Calculated properties

Mn2IrAl (F-43m, no. 216) was studied in r²SCAN, where its formation energy relative to the convex hull equals 18 meV atom⁻¹, its atomisation energy per atom equals 4.83 eV/atom, its DOS at the Fermi level equals 0.57 per eV per atom, its unrenormalised electronic heat capacity coefficient equals 5.36 mJ/(mol K²), its density ρ equals 9.87 g/cm^3 and its ΔE_f with SOC equals -0.528 eV/atom.
Within r²SCAN, RuRh6Pt5 (Immm, no. 71) is found to have a formation energy relative to the convex hull of 7 meV atom⁻¹, an atomisation energy per atom of 5.64 eV/atom, a DOS at the Fermi level of 1.41 per eV per atom, an unrenormalised electronic heat capacity coefficient of 40.0 mJ/(mol K²), a density ρ of 16.35 g/cm^3 and a ΔE_f with SOC of -0.033 eV/atom.
KPt2Se3 (P-3m1, no. 164) was studied in r²SCAN, harmonic, where its upper-to-lower edge frequency ratio of the lowest phonon band gap (r2SCAN, 1 if no gap) equals 1.06, its zero-point vibrational energy (ZPVE) from the r2SCAN meta-GGA equals 26.7 meV atom⁻¹ and its r²SCAN-calculated S_vib at 298 K equals 231.6 J/(mol K).
Within r²SCAN, Ni3Pt (I4/mmm, no. 139) is found to have a heat capacity at constant volume (50 K) of 22.4 J/(mol K), a heat capacity at constant volume (100 K) of 59.2 J/(mol K), a heat capacity at constant volume (200 K) of 86.4 J/(mol K), a heat capacity at constant volume (298 K) of 93.2 J/(mol K), a heat capacity at constant volume (600 K) of 98.0 J/(mol K) and a heat capacity at constant volume (1000 K) of 99.2 J/(mol K).
Within r²SCAN+rVV10, Ba8P5 (C2/m, no. 12) is found to have a formation energy relative to the convex hull of 98 meV atom⁻¹, an atomisation energy per atom of 3.85 eV/atom, a DOS at the Fermi level of 0.21 per eV per atom, an unrenormalised electronic heat capacity coefficient of 6.5 mJ/(mol K²) and a density ρ of 3.66 g/cm^3.
Fe3Ge (I4/mmm) was studied in r²SCAN, where its formation energy relative to the convex hull equals 48 meV atom⁻¹, its atomisation energy per atom equals 4.50 eV/atom, its DOS at the Fermi level equals 0.57 per eV per atom, its unrenormalised electronic heat capacity coefficient equals 5.36 mJ/(mol K²) and its density ρ equals 8.18 g/cm^3.
Sc5Hf3 (Pmm2, no. 25) was studied in r²SCAN, where its formation energy relative to the convex hull equals 19 meV atom⁻¹, its atomisation energy per atom equals 4.89 eV/atom, its DOS at the Fermi level equals 0.89 per eV per atom, its unrenormalised electronic heat capacity coefficient equals 16.72 mJ/(mol K²), its density ρ equals 6.66 g/cm^3 and its ΔE_f with SOC equals 0.015 eV/atom.
Ti3B2 (P4/mbm, no. 127) was studied in r²SCAN, where its formation energy relative to the convex hull equals 77 meV atom⁻¹, its atomisation energy per atom equals 5.92 eV/atom, its DOS at the Fermi level equals 0.52 per eV per atom, its unrenormalised electronic heat capacity coefficient equals 6.15 mJ/(mol K²) and its density ρ equals 4.64 g/cm^3.
Within PBEsol+DMFT, TiRe2S4Se2 (P3m1, no. 156) is found to have a γ of 12.879 mJ/(mol K²).
31.2Y2O3-28.8Ta2O5-40TiO2 glass (mol%) was studied in r²SCAN+rVV10 (remark: a learned potential made the glass), where its lattice vibrational entropy at 300 K equals 2.38 k_B per atom and its zero-point vibrational energy (ZPVE) equals 69.2 meV atom⁻¹.
Ni7SbAs2 (I4/mmm, no. 139) was studied in r²SCAN+rVV10, harmonic, where its maximum phonon wavenumber at the r2SCAN level equals 308 cm^-1, its r²SCAN-calculated S_vib at 298 K equals 313 J/(mol K), its r2SCAN most negative phonon frequency (0 if no imaginary modes) equals 0 cm^-1, its RMS displacement of Sb along one axis at 0 K (r2SCAN) equals 0.0333 Å, its average vibrational frequency of Sb (r2SCAN) equals 152 cm^-1 and its mean force constant of Sb (r2SCAN) equals 188 N/m.
Within r²SCAN, La4RuAu (C2/c) is found to have a formation energy relative to the convex hull of 42 meV atom⁻¹, an atomisation energy per atom of 4.70 eV/atom, a DOS at the Fermi level of 0.96 per eV per atom, an unrenormalised electronic heat capacity coefficient of 13.56 mJ/(mol K²), a density ρ of 7.90 g/cm^3 and a ΔE_f with SOC of -0.468 eV/atom.